Simulation summary

Within r²SCAN+rVV10, NH4TcO4 (I41/a) is found to have an E above hull of 97 meV/atom, a cohesive energy per atom of 4.28 eV atom⁻¹ and a density of 2.85 g/cc. Measurements on it find a density of 2.73 g/cm³.
Within r²SCAN+rVV10, PuSI (Pmmn) is found to have an E above hull of 42 meV/atom, a cohesive energy per atom of 4.53 eV atom⁻¹, a density of 6.22 g/cc and a SOC-corrected formation energy of -1.749 eV atom⁻¹.
NaCaHgBi (F-43m) was studied in r²SCAN+rVV10, where its E above hull equals 0.0 meV/atom, its cohesive energy per atom equals 2.33 eV atom⁻¹, its density equals 7.15 g/cc and its SOC-corrected formation energy equals -0.668 eV atom⁻¹.
C₁₂H₁₂CdN₁₂ (P1̄, #2) was studied in r²SCAN+rVV10, where its E above hull equals 231 meV/atom, its cohesive energy per atom equals 4.81 eV atom⁻¹ and its density equals 1.80 g/cc.